First-principles data

MgZn2As2 (space group P-3m1) by r2SCAN => isochoric specific heat at 298 K 0.390 J/(g K)
CaLaNS (space group R3m) by r2SCAN => isochoric specific heat at 298 K 0.400 J/(g K)
Na2CrH2F8 (space group C2/m) by r²SCAN+U => isochoric specific heat at 298 K 0.965 J/(g K)
Rb<sub>2</sub>PdF<sub>6</sub> (space group P6<sub>3</sub>mc) by r2SCAN => isochoric specific heat at 298 K 0.491 J/(g K)
KGdW2O8 (space group C2/c) by r2SCAN => isochoric specific heat at 298 K 0.328 J/(g K)
Zn<sub>4</sub>B<sub>6</sub>O<sub>13</sub> (space group I-43m) by r2SCAN => isochoric specific heat at 298 K 0.596 J/(g K)
CuInSe2 (space group I-42m) by r²SCAN+rVV10 => isochoric specific heat at 298 K 0.283 J/(g K)